First-principles data

SevenNet-l3i5 (machine-learned potential) predicts that 6R-calcium disilicide (R-3m) has a volume of the unit cell (hexagonal axes) of 396.8 Å³ and a number of formula units Z of 6.